Simulation summary

formula  space group  case  theory  result
tetragonal BaMg₄Pd₂  P4₂/mnm, #136  -  r2SCAN  quadrupole coupling size (Mg) 7.23 MHz; highest NQR line (Mg) 2.10 MHz; field gradient Vzz (Pd) 8.15 ×10²¹ V/m²; field gradient's asymmetry (Pd) 0.65; quadrupole coupling size (Pd) 130 MHz; highest NQR line (Pd) 36.5 MHz
trigonal BaMn(PO₄)₂  P-3, #147  -  r2SCAN+U  elastic constant (C15) 0.2 GPa
NiRh4ZnAl2  P4/mmm  -  r2SCAN  resistivity times mean free path along worst axis 19.0 ×10⁻¹⁶ Ω m²; spin polarisation of current 45 %
orthorhombic Cd₄Te₃S  Pmm2, #25  calculated at 300 K  r2SCAN+rVV10  median free path (heat carriers) 100 nm; median speed (heat carriers) 1.6 km/s; median lifetime (heat carriers) 69 ps
orthorhombic Ni₂Pd₄P₃  Amm2, #38  -  r2SCAN  electrons per atom (filled shells, Ni 3d) 8.8; band centre from the Fermi level (filled shells, Ni 3d) -2.59 eV; electrons per atom (filled shells, Pd 4d) 9.1; band centre from the Fermi level (filled shells, Pd 4d) -3.93 eV; electrons per atom (filled shells, P 3p) 3.7; band centre from the Fermi level (filled shells, P 3p) -5.55 eV
cubic Fe₂HfAl  Fm-3m, #225  -  r2SCAN  log moment slope with log volume 1.69; hydrostatic bulk modulus 118 GPa
orthorhombic SrCaMg₂Ag₄  Pmm2, #25  -  MS1  theoretical band gap 0.00 eV
monoclinic La₃Cu₄Ga₂  C2/m, #12  -  r2SCAN  electrons per atom (filled shells, La 5d) 2.3; band centre from the Fermi level (filled shells, La 5d) -2.15 eV; electrons per atom (filled shells, La 4f) 0.2; band centre from the Fermi level (filled shells, La 4f) -1.53 eV; electrons per atom (filled shells, Cu 3d) 9.7; band centre from the Fermi level (filled shells, Cu 3d) -3.14 eV
monoclinic Sr₂Cu₂PuS₅  C2/m, #12  -  r2SCAN  field gradient Vzz (Sr) 4.11 ×10²¹ V/m²; field gradient's asymmetry (Sr) 0.06; quadrupole coupling size (Sr) 30.3 MHz; highest NQR line (Sr) 5.05 MHz; field gradient Vzz (Cu) 2.87 ×10²¹ V/m²; field gradient's asymmetry (Cu) 0.45
tetragonal Ni₆As  P4/mmm, #123  -  r2SCAN  mean Bader charge (Ni) 0.04 e; mean Bader charge (As) -0.21 e
orthorhombic K₃InBi₂  Ibam, #72  -  r2SCAN+SOC  valence spin splitting 0.00 meV; valence spin splitting coefficient α 0.00 eV Å; conduction spin splitting 0.00 meV; conduction spin splitting coefficient α 0.00 eV Å
tetragonal Zr₅In₂Pb  I4/mmm, #139  -  PBEsol  density of states within about 0.2 eV of the Fermi level 0.885 states/eV per atom
cubic ScMnRh₂  Fm-3m, #225  -  r2SCAN  unscreened plasma energy of free electrons 4.30 eV; lowest plasmon 9.66 eV; plasmonic quality −ε1/ε2 at 633 nm 0.21; sunlight absorbed by an opaque piece 44 %; daylight through a 10 nm film 26 %; mean interband ε2 from 800 to 2500 nm 29
YScO3  Ibca  interstitial Sc  HSE06  emission width at 300 K (hole capture at charge +2) 0.60 eV
orthorhombic Pd₂Zn  Pnma, #62  -  r2SCAN  plasma frequency 4.47 eV; rms Fermi velocity 6.98 ×10⁵ m/s; resistivity times mean free path 18.0 ×10⁻¹⁶ Ω m²; lowest plasma frequency 3.82 eV; highest plasma frequency 4.79 eV; resistivity times mean free path along best axis 15.2 ×10⁻¹⁶ Ω m²
orthorhombic WNiSi(001) surface  Pnma, #62  thickness t = 6.9 Å  r2SCAN  work function 4.44 eV